First-principles data

At the r2SCAN+D3(BJ)-ATM level, Ga1 Hf6 Sb2 [P-62m] shows a unit cell volume (9 atoms) of 188.0 Å³.
According to PBE0, Ba15 Cd1 F24 O4 [Cm] has a unit cell volume (Z = 2) of 1859 Å³ and a volume per atom of 21.13 Å³.
At the optB86b-vdW level, rhombohedral nickel subsulphide shows a unit cell volume (hexagonal axes, Z = 3) of 198.3 Å³.
At the PET-OMat-S (machine-learned potential) level, P1 Sb1 Sn1 Sr2 [Cm] shows a unit cell volume (Z = 4) of 637.1 Å³ and a volume per atom of 31.86 Å³.